DFT results

Within r2SCAN meta-GGA, Pt8MgY3 (#160) is found to have a resistivity times mean free path along worst axis of 20.1 ×10⁻¹⁶ Ω m².
AlCu7 (#225) was studied in SG4, where its volume equals 11.7 Å³/atom.
Within HSE06 with spin–orbit coupling, Ba5BiSbO2 (P4/mmm) is found to have a undoped conductivity over relaxation time (a, 300 K) of 2.7e-05 ×10¹⁸ per Ω m s, a undoped conductivity over relaxation time (a, 600 K) of 0.011 ×10¹⁸ per Ω m s, a undoped conductivity over relaxation time (a, 900 K) of 0.11 ×10¹⁸ per Ω m s, a undoped conductivity over relaxation time (c, 300 K) of 4.4e-05 ×10¹⁸ per Ω m s, a undoped conductivity over relaxation time (c, 600 K) of 0.022 ×10¹⁸ per Ω m s and a undoped conductivity over relaxation time (c, 900 K) of 0.23 ×10¹⁸ per Ω m s.
Within HSE06 hybrid DFT, NbMnNi2 (I4/mmm) (spins parallel) is found to have a density of states within about 0.4 eV of the Fermi level of 0.432 states/eV per atom, a spin polarisation near the Fermi level of -48.63 % and a largest spin moment on one atom of 3.438 μB.
Within r2SCAN meta-GGA, Al2Ga3In3Mg8Sr4N16 (#6) is found to have a bulk modulus of 122 GPa.
Electrons in Al5C3N (P63/mmc) was studied in HSE06 with spin–orbit coupling, where its Seebeck coefficient at 300 K (doping 1e+21 per cm³) equals -27 μV/K.
Pd4BaB (#191) was studied in r2SCAN meta-GGA, where its permittivity at 633 nm (ε1) equals 3.0 and its permittivity at 633 nm (ε2) equals 14.
LuFrF4 (#15) was studied in r2SCAN meta-GGA, where its mean Bader basin volume (Fr) equals 41.9 Å³, its mean Bader basin volume (Lu) equals 12.5 Å³ and its mean Bader basin volume (F) equals 18.3 Å³.
WCr3Li2O8 (#9) was studied in r2SCAN+U, where its Curie Weiss temperature equals -84 K.
TaNbMn2Ni4 (P4/mmm) (-1% uniaxial strain along [001]) was studied in PBEsol+DMFT, where its largest lasting moment of a d shell in the paramagnet equals 2.184 μB and its largest instantaneous moment of a d shell equals 2.785 μB.
Lu2SiO5 (#14) was studied in r2SCAN meta-GGA, where its static dielectric constant equals 11.4.
MoIn2O6 (#136) was studied in r2SCAN meta-GGA, where its mean Bader charge (In) equals 2.04 e, its mean Bader charge (Mo) equals 2.94 e and its mean Bader charge (O) equals -1.17 e.